Computed values

| Formula | Space group | Case | Functional | Result |
|---|---|---|---|---|
| lithium molybdenum bromide Li3MoBr6 | #189 | double counting: following, kelvin: 600 | PBEsol+DMFT at 600 K | spectral weight on magnetic ions normalised to the total at the poorer edge of the DMFT energy gap, assigned 0 if there is no gap or a broad band sets it 73 % |
| intermetallic Mn4FeIr | #65 | double counting: fixed, kelvin: 600 | PBEsol+DMFT at 600 K with a fixed double counting | spectral weight on magnetic ions normalised to the total at the poorer edge of the DMFT energy gap, assigned 0 if there is no gap or a broad band sets it 0.0 % |
| radium chromium tungsten oxide Ra2CrWO6 | #139 | double counting: following, kelvin: 600 | PBEsol+DMFT at 600 K | spectral weight on magnetic ions normalised to the total at the poorer edge of the DMFT energy gap, assigned 0 if there is no gap or a broad band sets it 12 % |
| Ti3CdH | Pm-3m | - | PBEsol+DMFT at 600 K with a fixed double counting | spectral weight on magnetic ions normalised to the total at the poorer edge of the DMFT energy gap, assigned 0 if there is no gap or a broad band sets it 0.0 % |
| Fe3GeTe | #187 | double counting: fixed, kelvin: 600 | PBEsol+DMFT at 600 K with a fixed double counting | spectral weight on magnetic ions normalised to the total at the poorer edge of the DMFT energy gap, assigned 0 if there is no gap or a broad band sets it 0.0 % |
| intermetallic CaCo2Zn3 | #191 | double counting: fixed, kelvin: 600 | PBEsol+DMFT at 600 K with a fixed double counting | spectral weight on magnetic ions normalised to the total at the poorer edge of the DMFT energy gap, assigned 0 if there is no gap or a broad band sets it 0.0 % |
| iron cobalt germanide Fe2Co2Ge | #166 | double counting: fixed, kelvin: 600 | PBEsol+DMFT at 600 K with a fixed double counting | spectral weight on magnetic ions normalised to the total at the poorer edge of the DMFT energy gap, assigned 0 if there is no gap or a broad band sets it 0.0 % |
| NbCo2Pt | I4/mmm | double counting: fixed, kelvin: 600 | PBEsol+DMFT at 600 K with a fixed double counting | spectral weight on magnetic ions normalised to the total at the poorer edge of the DMFT energy gap, assigned 0 if there is no gap or a broad band sets it 0.0 % |
| Co2B2O5 | C2 | double counting: following, kelvin: 600 | PBEsol+DMFT at 600 K | spectral weight on magnetic ions normalised to the total at the poorer edge of the DMFT energy gap, assigned 0 if there is no gap or a broad band sets it 70 %; mean long-time local moment on cobalt in dynamical mean-field theory 2.9 Bohr magnetons |
| TiMnCoSn | R-3m | double counting: fixed, kelvin: 600 | PBEsol+DMFT at 600 K with a fixed double counting | spectral weight on magnetic ions normalised to the total at the poorer edge of the DMFT energy gap, assigned 0 if there is no gap or a broad band sets it 0.0 % |
| potassium iron arsenide KFeAs2 | #11 | double counting: fixed, kelvin: 600 | PBEsol+DMFT at 600 K with a fixed double counting | spectral weight on magnetic ions normalised to the total at the poorer edge of the DMFT energy gap, assigned 0 if there is no gap or a broad band sets it 0.0 % |
| rubidium nickel palladium fluoride Rb2NiPdF6 | #123 | double counting: following, kelvin: 600 | PBEsol+DMFT at 600 K | spectral weight on magnetic ions normalised to the total at the poorer edge of the DMFT energy gap, assigned 0 if there is no gap or a broad band sets it 83 % |
| MnHf(BO3)2 | #148 | double counting: following, kelvin: 600 | PBEsol+DMFT at 600 K with no U on the anions | spectral weight on magnetic ions normalised to the total at the poorer edge of the DMFT energy gap, assigned 0 if there is no gap or a broad band sets it 1 % |
| K2CrTe2 | C2/m | double counting: following, kelvin: 600 | PBEsol+DMFT at 600 K | spectral weight on magnetic ions normalised to the total at the poorer edge of the DMFT energy gap, assigned 0 if there is no gap or a broad band sets it 0.0 % |
| NaNi2O4 | P21/m | - | PBEsol+DMFT at 600 K | spectral weight on magnetic ions normalised to the total at the poorer edge of the DMFT energy gap, assigned 0 if there is no gap or a broad band sets it 17 % |
| cesium nickel oxide Cs2NiO3 | #63 | double counting: following, kelvin: 600 | PBEsol+DMFT at 600 K | spectral weight on magnetic ions normalised to the total at the poorer edge of the DMFT energy gap, assigned 0 if there is no gap or a broad band sets it 0.0 % |